Simulation summary

When Cs₂PtNpO₆ in No. 139 is calculated with DFT-HSE06, the computed E_gap is 1.56 eV.
When C₂Cl₆Se in No. 11 (at 3 gigapascals) is calculated with evGW0@r2SCAN, the computed E_gap is 3.34 eV.